{"compound": "tsumgallite (HGaO₂)", "system": "(0 1 0) face, 6.0 Å thin film", "method": "HSE06@PBE", "valence band maximum below the vacuum level [eV]": 8.77}
{"compound": "Pb₂ZnTe₃", "space_group": "P3̄m1, No. 164", "method": "DFT (PBEsol)", "DOS within ~0.2 eV of E_F [states/eV per atom]": 0.088, "Voigt–Reuss–Hill shear modulus [GPa]": 15.22, "aggregate Young's modulus Y (VRH) [GPa]": 41.40, "elastic stiffness constant C11 [GPa]": 63.55, "elastic stiffness constant C12 [GPa]": 40.95, "elastic stiffness constant C13 [GPa]": 40.63}
{"compound": "RhNiAl₂", "space_group": "P4/mmm, No. 123", "method": "DFT (PBEsol)", "elastic Debye temperature θ_D [K]": 495.3}
{"compound": "LiPbBi₂", "space_group": "P4/mmm, No. 123", "method": "DFT (r2SCAN)", "magnetic moment [Bohr magnetons per atom]": 0.00}